DFT results

## Y5RhIn4 (P4/mmm)
r2SCAN meta-GGA results
mean atoms-in-molecules (AIM) charge on Y: 1.43 e
mean atoms-in-molecules (AIM) charge on Rh: -1.90 e
mean atoms-in-molecules (AIM) charge on In: -1.32 e